Computed values

## YScAg2 in P4/mmm
r²SCAN results
field gradient Vzz (Ag): -1.69 ×10²¹ V/m²
field gradient's asymmetry (Ag): 0.00

## P-31m Ta2N(0001) grown on Fm-3m Rb2S(111)
r²SCAN+rVV10 results
remark: this method failed a lab check: work of separation
work of separation: 0.937 J/m²